First-principles data

Formula  Space group  Method  Temperature derivative of thermal pressure in the a direction at 300 K [MPa/K]  Thermal pressure coefficient along the b axis at 300 K [MPa/K]  Thermal pressure coefficient along the c axis at 300 K [MPa/K]
Zr5Sn3B  P63/mcm  r2SCAN  2.7  2.7  2.8
chalcopyrite MgSiP2  I-42d  r2SCAN  1.2  1.2  0.61
tetragonal Ag2AlBS4  I-4, No. 82  r2SCAN  2.3  2.3  1.3
CaF2  Pnma  r2SCAN  5.7  4.6  4.0